DFT results

When Cr5B3 (I4/mcm) is calculated with r2SCAN, the elastic shear modulus is 215.8 GPa and the modulus of elasticity is 526 GPa.
We ran r²SCAN+rVV10 on the Ca-Mg-In compound CaMg3In2 (C2/m) and found that its elastic shear modulus is 23 GPa and its modulus of elasticity is 57 GPa.
We ran r2SCAN on LaCoRh2Ga4 (R-3m) and found that its elastic shear modulus is 53.8 GPa, its modulus of elasticity is 140 GPa, its Poisson's ratio is 0.30, its D_calc is 8.38 g/cm³, its bulk modulus B is 111 GPa and its A_U is 1.1.
We ran r2SCAN on Y2FeC4 (yttrium iron carbide) (Ibam) and found that its elastic shear modulus is 68.9 GPa, its modulus of elasticity is 179 GPa, its Poisson's ratio is 0.30, its D_calc is 5.19 g/cm³, its bulk modulus B is 147 GPa and its A_U is 1.1.
When PdCu4Zn4 (I4/mmm) is calculated with r2SCAN, the elastic shear modulus is 41.4 GPa, the modulus of elasticity is 113 GPa, the Poisson's ratio is 0.37, the D_calc is 9.00 g/cm³, the bulk modulus B is 141 GPa and the A_U is 3.3.
We ran r2SCAN on RbFeMoO5 (P21) and found that its elastic shear modulus is 8 GPa and its modulus of elasticity is 19 GPa.
We ran r2SCAN on Nb2FeB2 (niobium iron boride) (P4/mbm) and found that its elastic shear modulus is 169 GPa and its modulus of elasticity is 414 GPa.
We ran r2SCAN on delafossite AgAlO2 (R-3m) and found that its elastic shear modulus is 63 GPa and its modulus of elasticity is 169 GPa.
We ran r²SCAN+rVV10 on AgSb2Se6 (P-31m) and found that its elastic shear modulus is 14 GPa and its modulus of elasticity is 39 GPa.
We ran r2SCAN on perovskite-type NbRbO3 (Amm2) and found that its elastic shear modulus is 41.3 GPa, its modulus of elasticity is 108 GPa, its Poisson's ratio is 0.31, its D_calc is 5.45 g/cm³, its bulk modulus B is 77.6 GPa and its A_U is 23.
We ran r²SCAN+U on Bi2FeGaO6 (bismuth iron gallium oxide) (P1) and found that its elastic shear modulus is 46 GPa and its modulus of elasticity is 116 GPa.
When Ca4MgO5 (calcium magnesium oxide) (C2/m) is calculated with r2SCAN, the elastic shear modulus is 83 GPa and the modulus of elasticity is 203 GPa.